In<sub>3</sub>SbP<sub>2</sub> (No. 119) was studied in DFT-r2SCAN, where its volume of the conventional unit cell (12 atoms) equals 344.3 Å³.

Pd<sub>8</sub>CuGe<sub>2</sub> (No. 71) was studied in DFT-PBEsol, where its unit cell volume (22 atoms) equals 319.3 Å³ and its volume per atom equals 14.51 Å³.

SnGe4Pb7 (P3m1) was studied in HISS, where its volume of the unit cell equals 336.4 Å³ and its number of atoms in the cell equals 12.

Within r2SCAN+rVV10, Rb<sub>4</sub>I<sub>3</sub>Br (No. 221) is found to have a volume of the unit cell of 374.5 Å³, a number of atoms in the cell of 8 and a volume per atom of 46.81 Å³.

Kr (No. 194) was studied in r2SCAN+D3(BJ) (remark: doubtful: two programs disagree under rev-vdW-DF2), where its volume of the unit cell (2 atoms) equals 89.45 Å³.

Within DFT-HSE06, Pb3SrO4 (Cmmm) is found to have a unit cell volume (16 atoms) of 281.2 Å³ and a volume per atom of 17.58 Å³.

α-CTa<sub>2</sub> (No. 164) was studied in PET-OMAD-S (machine-learned potential), where its conventional cell volume (Z = 1) equals 40.76 Å³.

Within DFT-r2SCAN, GdY<sub>3</sub>Sc<sub>4</sub>O<sub>12</sub> (No. 6) is found to have a conventional cell volume of 246.3 Å³ and a number of atoms in the cell of 20.